Simulation summary

With PET-OMAD-S (machine-learned potential), we obtain for Hf2TiNbN4 (R3m) a unit cell volume (hexagonal axes, 24 atoms) of 255.3 Å³. Calculations on tetragonal AuHf (P4/nmm, no. 129) with HSE06+D3 yield a unit cell volume of 74.12 Å³ and a number of formula units Z of 2.